| Compound | Space group | Method | Result |
|---|---|---|---|
| RbBiZnSe3 | P21/m | r2SCAN+rVV10 | unit cell volume (12 atoms) 367.9 Å³ |
| Tb2Rh5P2 | P4/mmm | DFT (r2SCAN) | volume of the unit cell (Z = 1) 144.5 Å³ |
| InI | P63/mmc | DFT (r2SCAN) | conventional cell volume (4 atoms) 212.6 Å³ |
| NaGaH4 | I-4 | DFT (r2SCAN) | unit cell volume 165.7 Å³; number of formula units Z 2; volume per atom 13.81 Å³ |
| Zr2I5Br | Amm2 | optB88-vdW | conventional cell volume 592.9 Å³; number of formula units Z 2 |
| Si$_{3}$GeS$_{4}$Se$_{4}$ | P1, No. 1 | HSE06+D3(BJ) | unit cell volume 287.8 Å³; number of formula units Z 1 |
| MgScNS | P4/mmm, No. 123 | MACE-MPA-0 (machine-learned potential) | volume of the unit cell 57.26 Å³; number of formula units Z 1; volume per atom 14.32 Å³ |
| K3In2Br5 | I4/mmm | DFT (PBEsol) | volume of the conventional unit cell 692.9 Å³; number of formula units Z 2 |
| scandium aluminate | R$\bar{3}$c, No. 167 | MACE-MPA-0 (machine-learned potential) | unit cell volume (hexagonal axes) 289.4 Å³; number of atoms in the cell 30 |
| Au2Zn | Cmc21 | rVV10 | unit-cell volume (12 atoms) 216.1 Å³ |
| FeBr$_{4}$ | I$\bar{4}$2m, No. 121 | rVV10 | unit cell volume (Z = 2) 298.4 Å³ |
| Rb2HfCl4Br2 | I4/mmm | hybrid DFT (HSE06) | unit-cell volume 590.2 Å³; number of atoms in the cell 18 |